Calculated properties

With HSE06 with spin–orbit coupling, we obtain for mobile holes (h⁺) in BaTaSbO6 (P-31c, no. 163) a max. power factor/τ (T = 300 K) of 9.1 ×10¹⁰ W/(m K² s), a max. power factor/τ (T = 600 K) of 14 ×10¹⁰ W/(m K² s) and a max. power factor/τ (T = 900 K) of 16 ×10¹⁰ W/(m K² s).
Calculations on Li2MgCdN2 (R3m) (on the lattice of Li2MgZnN2) with r²SCANh yield a calculated smallest valence-to-conduction band gap at the same k-point of 2.096 eV.